Simulation summary

crystal  symmetry  functional  result
tetragonal La4SnPb3O4  I4mm  HSE06  conventional cell volume (24 atoms) 575.1 Å³
Ta3Ti2C5  C2/m  r²SCAN  conventional cell volume 215.6 Å³; number of atoms in the cell 20; volume per atom 10.78 Å³